DFT results

compound & symmetry & method & real part of the dielectric function at 633 nm & imaginary part of the dielectric constant at a wavelength of 633 nm \\
\hline
Ni6Zn2B & Fm-3m & r²SCAN & -10 & 18 \\
BaPdZn$_6$ & P4/mmm & r²SCAN & -18 & 15 \\
Au$_2$BiSb$_2$ & R$\bar{3}$m & r²SCAN+rVV10 & -7.5 & 22 \\
BiSc3Te2 & I4/mmm & r²SCAN+rVV10 & 4.3 & 7.6 \\
CN$_2$Ti$_8$ & C2/m & r²SCAN & 3.6 & 20 \\
Mg$_4$Rh$_5$W & P4/mmm & r²SCAN & -5.9 & 16 \\
Zr2PtAl3 & R-3m & r²SCAN & -0.82 & 20 \\
Ca$_2$Si$_5$Sr$_2$Zn$_3$ & P$\bar{6}$m2 & r²SCAN & 6.5 & 18 \\